delafossite CuGaO2, at 5 GPa
functional: DFT-PBEsol
wavenumber of the lowest-lying optical phonon at the Brillouin zone centre (negative if imaginary): 126.5 1/cm
coefficient of linear expansion at 300 K averaged over the three principal axes: 5.894 ppm/K
basal-plane linear expansion coefficient α⊥ at 300 K: 8.289 ppm/K
linear expansion coefficient α∥c at 300 K: 1.105 ppm/K
thermodynamic Grüneisen parameter γth at 300 K: 1.057
constant-pressure heat capacity (Cp) at 300 K: 76.80 J/(mol K)

hexagonal-diamond Ge
functional: PET-OMAD-S (machine-learned potential)
third-law entropy at 298.15 K: 33.19 J/(mol K)
experiment: Ge (phase not stated): standard entropy 7.432 cal/(mol K) (298 K, crystalline)